Calculated properties

At the r²SCAN level, Pt2Zr2SiGe in Pmn21, #31 shows a volume of the unit cell of 201.0 Å³ and a number of formula units Z of 2.
At the r2SCAN+U level, Ni3Li2O5 in C2/m, #12 shows a volume of the unit cell of 168.2 Å³ and a number of atoms in the cell of 20.
According to GFN1-xTB (tight binding), SiSn in Pmma has a volume of the unit cell (4 atoms) of 77.65 Å³.
According to r²SCAN, Ni2V4Y3 in Fddd, #70 has a volume of the unit cell of 1324 Å³ and a number of atoms in the cell of 72.
According to r²SCAN, Sn2BeZnCs4Te8 in Cc, #9 has a volume of the unit cell of 2639 Å³, a number of atoms in the cell of 64 and a volume per atom of 41.24 Å³.
According to r²SCAN, MoY2O5 in C2/m, #12 has a volume of the unit cell (Z = 8) of 847.4 Å³.
According to r2SCAN+rVV10, BiBa3Br3 in Pm-3m, #221 has a volume of the unit cell of 311.9 Å³ and a number of formula units Z of 1.
According to SevenNet-l3i5 (machine-learned potential), Bi4SeTe5 in Imm2 has a volume of the unit cell (20 atoms) of 670.2 Å³.
At the GGA-PBEsol level, In2AlP2As in I-4m2 shows a volume of the unit cell of 293.2 Å³, a number of formula units Z of 2 and a volume per atom of 24.44 Å³.
At the GGA-PBEsol level, CrSi2 (chromium disilicide) in Fddd, #70 shows a volume of the unit cell of 277.8 Å³ and a number of atoms in the cell of 24.
At the r2SCAN+D3(BJ) level, CdCl2 (cadmium chloride) in P3m1, #156 shows a volume of the unit cell of 223.4 Å³, a number of formula units Z of 3 and a volume per atom of 24.82 Å³.
At the LDA level, cubic tantalum nitride shows a volume of the unit cell of 81.89 Å³ and a number of atoms in the cell of 8.
According to GGA-PBEsol, VTiGe in P-62m has a volume of the unit cell of 133.1 Å³, a number of formula units Z of 3 and a volume per atom of 14.79 Å³.
According to r2SCAN+D3(BJ), AlTe in C2/m has a volume of the unit cell (Z = 12) of 755.3 Å³.
According to r²SCAN, Nb8Ta7C16Po in P-1, #2 has a volume of the unit cell of 367.7 Å³ and a number of atoms in the cell of 32.
At the GGA-PBE level, antiperovskite PdFe3N shows a volume of the unit cell (5 atoms) of 57.92 Å³ and a volume per atom of 11.58 Å³.
According to r²SCAN, Nb4SiSb2 in I4/mcm, #140 has a volume of the unit cell of 537.3 Å³ and a number of formula units Z of 4.
At the r2SCAN+D4 level, CsNSe in Amm2 shows a volume of the unit cell of 166.9 Å³ and a number of atoms in the cell of 6.
According to r²SCAN, FeHfB3 in Cmcm, #63 has a volume of the unit cell of 186.6 Å³ and a number of atoms in the cell of 20.
According to GGA-PBE, Ag5GaTa2 in P-4m2, #115 has a volume of the unit cell (Z = 1) of 138.8 Å³ and a volume per atom of 17.34 Å³.
According to HSE06, Li3PTe4 in I-42m, #121 has a volume of the unit cell of 472.8 Å³ and a number of formula units Z of 2.
According to r²SCAN, ZrGaSi2 in Cmcm has a volume of the unit cell of 2803 Å³, a number of formula units Z of 40 and a volume per atom of 17.52 Å³.
According to PW91, zinc-blende cadmium sulfide in F-43m, #216 has a volume of the unit cell (8 atoms) of 208.9 Å³.
At the HSE06 level, Cs5CuSb2 in R-3m shows a volume of the unit cell (hexagonal axes, Z = 3) of 1091 Å³ and a volume per atom of 45.47 Å³.
At the r²SCAN level, LaK2RbCl6 in R3, #146 shows a volume of the unit cell (hexagonal axes) of 1082 Å³ and a number of atoms in the cell of 30.
According to GGA-PBEsol, Ti2NiAl8 in P4/mmm has a volume of the unit cell of 167.5 Å³ and a number of atoms in the cell of 11.
At the MACE-MPA-0 (machine-learned potential) level, AlCuCoMn in F-43m, #216 shows a volume of the unit cell (Z = 4) of 197.3 Å³ and a volume per atom of 12.33 Å³.
According to optB86b-vdW, Nb2Ta2CN in P3m1, #156 has a volume of the unit cell (6 atoms) of 82.69 Å³.
According to HSE06, Zr2Al2O7 in Fd-3m, #227 has a volume of the unit cell of 965.9 Å³ and a number of atoms in the cell of 88.
At the HSE06 level, ZnGeN2 (zinc germanium nitride) in P63/mmc, #194 shows a volume of the unit cell of 109.3 Å³, a number of atoms in the cell of 8 and a volume per atom of 13.66 Å³.
According to HSE06+D3, monoclinic potassium hexafluoroyttrate has a volume of the unit cell (Z = 2) of 362.8 Å³.
At the HSEsol level, PtIrLa in Imma, #74 shows a volume of the unit cell (12 atoms) of 224.8 Å³ and a volume per atom of 18.74 Å³.